{"compound": "AlSnSbO6", "space_group": "P-31c", "system": "N on O's site", "method": "r2SCAN with HSE06 band edges", "remark": "further charges may be stable", "(3+/2+) thermodynamic transition level above the valence band edge [eV]": 0.33, "(3+/2+) thermodynamic transition level below the conduction band edge [eV]": 3.23, "(2+/0) thermodynamic transition level above the valence band edge [eV]": 1.22, "(2+/0) thermodynamic transition level below the conduction band edge [eV]": 2.35, "(0/−) thermodynamic transition level above the valence band edge [eV]": 3.03, "(0/−) thermodynamic transition level below the conduction band edge [eV]": 0.53}
{"compound": "ZnBeGe2N4", "space_group": "I-4", "system": "Zn vacancy", "method": "r2SCAN with HSE06 band edges", "(−/2−) thermodynamic transition level above the valence band edge [eV]": 1.76, "(−/2−) thermodynamic transition level below the conduction band edge [eV]": 2.07}
{"compound": "1T-SnSe2", "system": "native selenium interstitial (Se_i)", "method": "HSE06", "(2+/0) thermodynamic transition level above the valence band edge [eV]": 0.68, "(2+/0) thermodynamic transition level below the conduction band edge [eV]": 0.62}
{"compound": "scheelite-type LuVO4", "system": "chlorine on the oxygen site (Cl_O)", "method": "HSE06", "(+/0) thermodynamic transition level above the valence band edge [eV]": 2.50, "(+/0) thermodynamic transition level below the conduction band edge [eV]": 1.67}
{"compound": "diopside (CaMgSi2O6)", "space_group": "C2/c", "system": "fluorine on the oxygen site (F_O), Wyckoff position 8f (0.14, 0.25, 0.68)", "method": "r2SCAN with HSE06 band edges", "(+/−) thermodynamic transition level above the valence band edge [eV]": 5.66, "(+/−) thermodynamic transition level below the conduction band edge [eV]": 1.35}
{"compound": "sapphire (Al2O3)", "system": "carbon–oxygen defect pair (C_Al–O_i)", "method": "HSE06", "(2+/+) thermodynamic transition level above the valence band edge [eV]": 1.57, "(2+/+) thermodynamic transition level below the conduction band edge [eV]": 6.54, "(+/−) thermodynamic transition level above the valence band edge [eV]": 2.98, "(+/−) thermodynamic transition level below the conduction band edge [eV]": 5.12, "(−/3−) thermodynamic transition level above the valence band edge [eV]": 5.44, "(−/3−) thermodynamic transition level below the conduction band edge [eV]": 2.66}
{"compound": "Be2GeSiP4", "space_group": "I-4", "system": "germanium vacancy (V_Ge)", "method": "HSE06", "remark": "further charges may be stable", "(2+/+) thermodynamic transition level above the valence band edge [eV]": 0.29, "(2+/+) thermodynamic transition level below the conduction band edge [eV]": 1.29, "(+/0) thermodynamic transition level above the valence band edge [eV]": 0.79, "(+/0) thermodynamic transition level below the conduction band edge [eV]": 0.79}
{"compound": "TlCd(NO2)3", "space_group": "R3", "system": "thallium vacancy (V_Tl)", "method": "r2SCAN with HSE06 band edges", "remark": "further charges may be stable", "(0/−) thermodynamic transition level above the valence band edge [eV]": 1.09, "(0/−) thermodynamic transition level below the conduction band edge [eV]": 2.77}
{"compound": "AgTaO3", "space_group": "R-3c", "system": "vanadium on the tantalum site", "method": "DD-RSH-CAM", "remark": "further charges may be stable", "(2−/3−) thermodynamic transition level above the valence band edge [eV]": 3.94}
{"compound": "Si-I", "system": "arsenic–nickel defect pair (As_Si–Ni_i)", "method": "HSE06", "remark": "As_Si–Ni_i(0) is lower with its parts further apart", "(+/0) thermodynamic transition level above the valence band edge [eV]": 1.10, "(+/0) thermodynamic transition level below the conduction band edge [eV]": 0.05}
{"compound": "CaMgB14", "space_group": "Imma", "system": "carbon on the boron site (C_B), Wyckoff position 8h (0, 0.14, 0.38)", "method": "r2SCAN with HSE06 band edges", "(+/0) thermodynamic transition level above the valence band edge [eV]": 1.74, "(+/0) thermodynamic transition level below the conduction band edge [eV]": 0.03}
{"compound": "SrZnPF", "space_group": "P4/nmm", "system": "Li on Sr's site", "method": "r2SCAN with HSE06 band edges", "(0/−) thermodynamic transition level above the valence band edge [eV]": 0.05, "(0/−) thermodynamic transition level below the conduction band edge [eV]": 1.66}